KBaAs [No. 194] | LDA (remark: doubtful: the gap is so narrow that the bands may be inverted) | harmonic average of the effective mass of holes over crystal directions 0.141 mₑ
Hf2ZrTiN4 [C2/m], +3% biaxial strain in the (100) plane | r2SCAN (remark: doubtful) | energy relative to the unstrained structure 29.89 meV/atom
Ba5OSe4 [No. 79] | HSE06 | calculated bandgap 2.9 eV
1:2 ordered perovskite Ba3CaTa2O9, p-type conduction | HSE06 + SOC | absolute Seebeck coefficient S(T = 900 K) at doping level N = 1e+18 cm⁻³ 840 uV/K | absolute Seebeck coefficient S(T = 900 K) at doping level N = 1e+19 cm⁻³ 642 uV/K | absolute Seebeck coefficient S(T = 900 K) at doping level N = 1e+20 cm⁻³ 444 uV/K | absolute Seebeck coefficient S(T = 900 K) at doping level N = 1e+21 cm⁻³ 245 uV/K